First-principles data

1. Ag2CeSrF8 [Pmmm]: r2SCAN field gradient Vzz (Ag) 3.40 ×10²¹ V/m², field gradient's asymmetry (Ag) 0.10, field gradient Vzz (Sr) -6.56 ×10²¹ V/m², field gradient's asymmetry (Sr) 0.60, quadrupole coupling size (Sr) 48.4 MHz, highest NQR line (Sr) 7.83 MHz
2. dicalcium ruthenate [Pbca], Ca_Ru + Ru_Ca antisite pair, charge: 0: r2SCAN energy to exchange two nearby atoms 2.34 eV